First-principles data

DFT-LDA predicts that CaPd2Si2 in I4/mmm has a cell volume V (Z = 2) of 166.6 Å³ and a volume per atom of 16.66 Å³.
vdW-DF2 gives C22H12Te4 in P-1 (remark: doubtful: it relaxed to a cell whose proportions differ from the given one's by over 8%) a conventional cell volume of 1060 Å³, a number of formula units Z of 2 and a volume per atom of 13.94 Å³.
DFT (PBE) predicts that Cd4P6ICl in C2 has a volume of the conventional unit cell (24 atoms) of 577.4 Å³.
r2SCAN+D4 gives USb2O6 in C2/m a volume of the unit cell of 267.7 Å³ and a number of atoms in the cell of 18.
optB88-vdW gives Cs4CdHgBr2 in Amm2 a cell volume V of 823.5 Å³ and a number of atoms in the cell of 16.
MACE-MPA-0+D3(BJ) (machine-learned potential) gives Cd3MgO4 in P-43m a cell volume (8 atoms) of 122.3 Å³.
r2SCAN meta-GGA gives Zn3Mg2Te5 in Imm2 a unit cell volume of 611.7 Å³, a number of formula units Z of 2 and a volume per atom of 30.58 Å³.
r2SCAN meta-GGA predicts that Zn2AgSc in Fm-3m has a conventional cell volume of 261.9 Å³ and a number of atoms in the cell of 16.